Computed values

HfNZr₂ [C2]; DFT (LDA); DOS near EF (about ±0.2 eV): 0.619 states/eV per atom